Q: What does r2SCAN+rVV10, harmonic, at constant volume give for PdSbAs (#31)?
A: The harmonic vibrational heat capacity at 298 K calculated with r2SCAN is 71.1 J/(mol K).

Task: estimate the r2SCAN meta-GGA result for In3Pt4Sr2 (#64).
Answer: ΔE_hull 30 meV per atom, atomisation energy per atom 4.53 eV per atom, density of states at the Fermi level 0.38 per eV per atom, γ_band 8.10 mJ/(mol K²), density 11.11 g/cm^3 and energy of formation including the spin-orbit interaction -0.767 eV per atom

Q: What does PBEsol+DMFT give for Ti3CoPt2Ge3 (R32)?
A: The electronic specific-heat coefficient γ is 15.543 mJ/(mol K²).

Q: What does r2SCAN+rVV10 give for La2I2Cl (R-3m)?
A: The ΔE_hull is 33 meV per atom, the atomisation energy per atom is 4.29 eV per atom, the density of states at the Fermi level is 0.49 per eV per atom, the γ_band is 5.75 mJ/(mol K²), the density is 5.56 g/cm^3 and the energy of formation including the spin-orbit interaction is -1.743 eV per atom.

Task: estimate the r2SCAN meta-GGA result for Cr (Pm-3n).
Answer: S_vib at 50 K 0.5 J/(mol K), S_vib at 100 K 4.1 J/(mol K), S_vib at 200 K 14.1 J/(mol K), S_vib at 298 K 22.3 J/(mol K), S_vib at 600 K 38.6 J/(mol K) and S_vib at 1000 K 51.1 J/(mol K)
Experimentally, Cr (phase not stated) has a standard entropy of 23.8 J/(mol K) (from free-energy function at 298.15 K).

Task: estimate the PBEsol+DMFT result for NiPt2Co (#2).
Answer: electronic specific-heat coefficient γ 94.84 mJ/(mol K²)

Q: What does PBEsol+DMFT give for FeNaP (101) (#129) (slab thickness = 16.4 Å)?
A: The electronic specific-heat coefficient γ is 8.184 mJ/(mol K²).

Q: What does r2SCAN meta-GGA give for Al9Zn2La3 (#71)?
A: The ΔE_hull is 58 meV per atom, the atomisation energy per atom is 3.78 eV per atom, the density of states at the Fermi level is 0.28 per eV per atom, the γ_band is 9.2 mJ/(mol K²) and the density is 4.53 g/cm^3.

Task: estimate the PBEsol+DMFT result for Al4TiIr2 (#166) (constrained to the Ir2CuAl4 lattice).
Answer: electronic specific-heat coefficient γ 5.705 mJ/(mol K²)

Q: What does r2SCAN meta-GGA give for Al2Ru3Ta (#123)?
A: The ΔE_hull is 52 meV per atom, the atomisation energy per atom is 6.42 eV per atom, the density of states at the Fermi level is 0.32 per eV per atom, the γ_band is 4.50 mJ/(mol K²), the density is 10.51 g/cm^3 and the energy of formation including the spin-orbit interaction is -0.746 eV per atom.

Q: What does PBEsol+DMFT give for TiB2 (I41/amd)?
A: The electronic specific-heat coefficient γ is 0.312 mJ/(mol K²).
As measured, TiB2 (phase not stated) has a Sommerfeld coefficient of 1.401 mJ/(mol K²) (traces of a second phase).

Q: What does r2SCAN meta-GGA give for Y4Ni3Al (Pmm2)?
A: The ΔE_hull is 58 meV per atom, the atomisation energy per atom is 4.62 eV per atom, the density of states at the Fermi level is 0.65 per eV per atom, the γ_band is 12.24 mJ/(mol K²) and the density is 5.46 g/cm^3.

Task: estimate the r2SCAN+rVV10 result for AlKH4P4O14 (#2).
Answer: S_vib at 50 K 24 J/(mol K), S_vib at 100 K 82 J/(mol K), S_vib at 200 K 209 J/(mol K), S_vib at 298 K 322 J/(mol K), S_vib at 600 K 602 J/(mol K) and S_vib at 1000 K 859 J/(mol K)

Q: What does r2SCAN meta-GGA give for Pd13Mg2 (#2)?
A: The ΔE_hull is 26 meV per atom, the atomisation energy per atom is 4.03 eV per atom, the density of states at the Fermi level is 1.16 per eV per atom, the γ_band is 41.1 mJ/(mol K²) and the density is 10.53 g/cm^3.

Q: What does PBEsol+DMFT give for GaNi5As (#123)?
A: The electronic specific-heat coefficient γ is 3.591 mJ/(mol K²).

Task: estimate the r2SCAN meta-GGA result for NiPd6Cu (C2/m).
Answer: ΔE_hull 23 meV per atom, atomisation energy per atom 4.16 eV per atom, density of states at the Fermi level 1.03 per eV per atom, γ_band 19.36 mJ/(mol K²) and density 11.16 g/cm^3

Q: What does r2SCAN meta-GGA give for ZnAuTiMg (#216)?
A: The ΔE_hull is 98 meV per atom, the atomisation energy per atom is 3.17 eV per atom, the density of states at the Fermi level is 0.52 per eV per atom, the γ_band is 4.88 mJ/(mol K²), the density is 8.43 g/cm^3 and the energy of formation including the spin-orbit interaction is -0.365 eV per atom.

Task: estimate the r2SCAN meta-GGA result for Ni3Sn5Sb (P2/m).
Answer: ΔE_hull 77 meV per atom, atomisation energy per atom 3.73 eV per atom, density of states at the Fermi level 0.42 per eV per atom, γ_band 8.82 mJ/(mol K²), density 7.92 g/cm^3 and energy of formation including the spin-orbit interaction -0.083 eV per atom

Task: estimate the r2SCAN meta-GGA result for 6H-perovskite Ru2LuBa3O9.
Answer: isochoric molar heat capacity at 50 K 74 J/(mol K), isochoric molar heat capacity at 100 K 159 J/(mol K), isochoric molar heat capacity at 200 K 258 J/(mol K), isochoric molar heat capacity at 298 K 306 J/(mol K), isochoric molar heat capacity at 600 K 354 J/(mol K) and isochoric molar heat capacity at 1000 K 366 J/(mol K)

Task: estimate the r2SCAN, harmonic, at constant volume result for RhZr3N (#63).
Answer: harmonic vibrational heat capacity at 298 K calculated with r2SCAN 112.0 J/(mol K)

Task: estimate the r2SCAN meta-GGA result for Zn3Rh (#194).
Answer: ΔE_hull 30 meV per atom, atomisation energy per atom 2.82 eV per atom, density of states at the Fermi level 0.36 per eV per atom, γ_band 3.40 mJ/(mol K²) and density 9.24 g/cm^3

Q: What does r2SCAN meta-GGA give for Ga3PdNi4Y2 (#115)?
A: The ΔE_hull is 79 meV per atom, the atomisation energy per atom is 4.51 eV per atom, the density of states at the Fermi level is 0.48 per eV per atom, the γ_band is 11.3 mJ/(mol K²) and the density is 7.59 g/cm^3.

Task: estimate the r2SCAN meta-GGA result for Ru2CoLaB2 (#65).
Answer: ΔE_hull 99 meV per atom, atomisation energy per atom 6.00 eV per atom, density of states at the Fermi level 0.56 per eV per atom, γ_band 7.86 mJ/(mol K²) and density 9.07 g/cm^3

Task: estimate the PBEsol+DMFT result for Fe4LuGe2 (#136).
Answer: electronic specific-heat coefficient γ 64.617 mJ/(mol K²)

Q: What does r2SCAN meta-GGA give for Be2Si2As3P (C2)?
A: The isochoric molar heat capacity at 50 K is 25.6 J/(mol K), the isochoric molar heat capacity at 100 K is 68.0 J/(mol K), the isochoric molar heat capacity at 200 K is 128.8 J/(mol K), the isochoric molar heat capacity at 298 K is 159.2 J/(mol K), the isochoric molar heat capacity at 600 K is 188.0 J/(mol K) and the isochoric molar heat capacity at 1000 K is 195.2 J/(mol K).

Q: What does r2SCAN meta-GGA give for Al3ZnAg6 (#11)?
A: The ΔE_hull is 19 meV per atom, the atomisation energy per atom is 2.98 eV per atom, the density of states at the Fermi level is 0.28 per eV per atom, the γ_band is 6.6 mJ/(mol K²) and the density is 8.09 g/cm^3.

Task: estimate the r2SCAN meta-GGA result for MnB2 (#71).
Answer: ΔE_hull 148 meV per atom, atomisation energy per atom 5.39 eV per atom, density of states at the Fermi level 0.17 per eV per atom, γ_band 1.23 mJ/(mol K²) and density 5.77 g/cm^3
Experiment gives MnB2 (P6/mmm) a Sommerfeld coefficient of 4.44 mJ/(mol K²). Experiment gives MnB2 (hexagonal, P6/mmm) a density of 5.3 g/cm³ (298 K).

Task: estimate the r2SCAN meta-GGA result for Ga2Au2Y (#139).
Answer: ΔE_hull 28 meV per atom, atomisation energy per atom 3.97 eV per atom, density of states at the Fermi level 0.44 per eV per atom, γ_band 5.15 mJ/(mol K²), density 10.49 g/cm^3 and energy of formation including the spin-orbit interaction -0.669 eV per atom

Q: What does r2SCAN meta-GGA give for Ca2Zn6Ga (P-3m1)?
A: The ΔE_hull is 63 meV per atom, the atomisation energy per atom is 2.04 eV per atom, the density of states at the Fermi level is 0.34 per eV per atom, the γ_band is 7.20 mJ/(mol K²) and the density is 5.47 g/cm^3.

Q: What does r2SCAN+rVV10 give for ZrRuI6 (P31m)?
A: The S_vib at 50 K is 78.4 J/(mol K), the S_vib at 100 K is 170.4 J/(mol K), the S_vib at 200 K is 292.0 J/(mol K), the S_vib at 298 K is 368.8 J/(mol K), the S_vib at 600 K is 505.6 J/(mol K) and the S_vib at 1000 K is 607.2 J/(mol K).

Task: estimate the PBEsol+DMFT result for CoLaH5 (#71) (pressure: 2 GPa).
Answer: electronic specific-heat coefficient γ 3.409 mJ/(mol K²)

Q: What does PBEsol+DMFT give for MoNbTa2P4 (#156)?
A: The electronic specific-heat coefficient γ is 6.376 mJ/(mol K²).